First-principles data

When Ca$_5$MgPd$_6$ (No. 71) is calculated with r2SCAN meta-GGA, the formation energy is -0.64 eV/atom.
When K$_3$Nd$_2$Se$_6$Sm (No. 12) is calculated with r²SCAN+rVV10, the formation energy is -2.04 eV/atom.